{"compound": "monoclinic KW6O14(PO4)2", "space_group": "Pm", "method": "r2SCAN+U", "cell volume V (Z = 1) [Å³]": 428.7, "volume per atom [Å³]": 13.83}
{"compound": "rhombohedral H3SI", "space_group": "R3m", "method": "rev-vdW-DF2", "cell volume (hexagonal axes, Z = 3) [Å³]": 269.2}
{"compound": "monoclinic Ga6P3Sb2As", "space_group": "C2", "method": "PET-OMat-S+D3(BJ) (machine-learned potential)", "cell volume V (24 atoms) [Å³]": 559.8}
{"compound": "rhombohedral HgIn2NpI6", "space_group": "R3", "method": "r2SCAN+U", "unit-cell volume (hexagonal axes, 30 atoms) [Å³]": 1468}
{"compound": "rhombohedral Al2NP", "space_group": "R3m", "method": "r2SCAN", "unit cell volume (hexagonal axes, 12 atoms) [Å³]": 179.7}
{"compound": "orthorhombic Ru5Pt3", "space_group": "Amm2", "method": "HSE06", "unit cell volume (16 atoms) [Å³]": 222.5}
{"compound": "monoclinic Bi2SSeCl2", "space_group": "Cm", "method": "HSE06+D3", "unit cell volume [Å³]": 355.4, "number of atoms in the cell": 12}
{"compound": "rhombohedral Mg2ZrSiO6", "space_group": "R3", "method": "AM05", "unit cell volume (hexagonal axes) [Å³]": 303.9, "number of atoms in the cell": 30}
{"compound": "rhombohedral B6N5As", "space_group": "R32", "method": "GFN1-xTB (tight binding)", "unit cell volume (hexagonal axes, Z = 3) [Å³]": 366.1, "volume per atom [Å³]": 10.17}
{"compound": "monoclinic TeSe2", "space_group": "C2", "method": "optB88-vdW", "unit cell volume [Å³]": 171.3, "number of atoms in the cell": 6}
{"compound": "TeTiO4", "space_group": "Cmmm", "method": "PBEsol", "unit-cell volume [Å³]": 146.2, "number of formula units Z": 2}
{"compound": "SnPb2Ge2Si", "space_group": "Cm", "method": "PBEsol", "cell volume V [Å³]": 353.6, "number of formula units Z": 2, "volume per atom [Å³]": 29.46}
{"compound": "monoclinic Cu3In2GaTe6", "space_group": "Cm", "method": "PET-OMAD-S (machine-learned potential)", "unit cell volume (Z = 2) [Å³]": 689.2, "volume per atom [Å³]": 28.72}
{"compound": "rock-salt AgCl", "space_group": "Fm-3m", "method": "PBE", "unit-cell volume (8 atoms) [Å³]": 179.2, "volume per atom [Å³]": 22.39}
{"compound": "hcp Ag", "method": "HSE12", "unit cell volume (2 atoms) [Å³]": 35.62}
{"compound": "tetragonal Al2SiTe", "space_group": "I-42d", "method": "HSE06+D3", "unit cell volume [Å³]": 405.4, "number of atoms in the cell": 16, "volume per atom [Å³]": 25.34}
{"compound": "rhombohedral YBiO3", "space_group": "R3c", "method": "HSE06", "unit cell volume (hexagonal axes) [Å³]": 483.7, "number of formula units Z": 6}
{"compound": "tetragonal HfZrNbPd", "space_group": "P4mm", "method": "r2SCAN", "unit-cell volume [Å³]": 76.32, "number of atoms in the cell": 4}
{"compound": "orthorhombic Ti2GaSi3", "space_group": "Amm2", "method": "r2SCAN", "cell volume (12 atoms) [Å³]": 174.7}
{"compound": "rhombohedral Cd5Se4Te", "space_group": "R3m", "method": "PET-MAD-S 1.6 (machine-learned potential)", "volume of the conventional unit cell (hexagonal axes) [Å³]": 901.8, "number of formula units Z": 3, "volume per atom [Å³]": 30.06}
{"compound": "orthorhombic BaPbSn2O6", "space_group": "Pmm2", "method": "PBEsol", "unit cell volume (Z = 1) [Å³]": 139.2}
{"compound": "tetragonal CeRu2Si2", "space_group": "I4/mmm", "method": "HSEsol", "unit cell volume [Å³]": 169.1, "number of atoms in the cell": 10}
{"compound": "orthorhombic Sc7Mg2Co2", "space_group": "Imm2", "method": "r2SCAN", "cell volume V [Å³]": 482.2, "number of atoms in the cell": 22}
{"compound": "tetragonal NdVSbO", "space_group": "P4/nmm", "method": "r2SCAN", "unit cell volume [Å³]": 163.4, "number of atoms in the cell": 8}
{"compound": "cubic CsRbNaP", "space_group": "F-43m", "method": "r2SCAN+rVV10", "unit cell volume [Å³]": 501.4, "number of formula units Z": 4}
{"compound": "hexagonal V4SiC2S", "space_group": "P-6m2", "method": "r2SCAN", "conventional cell volume [Å³]": 89.61, "number of formula units Z": 1, "volume per atom [Å³]": 11.20}
{"compound": "tetragonal WAsO4", "space_group": "I41/a", "method": "PBEsol", "conventional cell volume (24 atoms) [Å³]": 266.6}
{"compound": "ilmenite-type ZnSnO3", "space_group": "R-3", "method": "PBE+rVV10L", "cell volume V (hexagonal axes, 30 atoms) [Å³]": 353.1, "volume per atom [Å³]": 11.77}
{"compound": "ε-Ag3Sn", "space_group": "Pmmn", "method": "HSE06", "volume of the unit cell [Å³]": 152.5, "number of atoms in the cell": 8}
{"compound": "SnGeSi2O8", "space_group": "C2", "method": "MACE-MPA-0 (machine-learned potential)", "volume of the unit cell [Å³]": 402.2, "number of atoms in the cell": 24, "volume per atom [Å³]": 16.76}
{"compound": "La2Mn2O3S2", "space_group": "I4/mmm", "method": "r2SCAN", "unit cell volume (18 atoms) [Å³]": 304.0, "volume per atom [Å³]": 16.89}
{"compound": "orthorhombic CoGaAl", "space_group": "Pnma", "method": "r2SCAN", "conventional cell volume [Å³]": 176.2, "number of formula units Z": 4}